compound	space group	theory	volume of the unit cell (hexagonal axes, Z = 6) [Å³]
KCu2P	R-3m	HSE06	621.8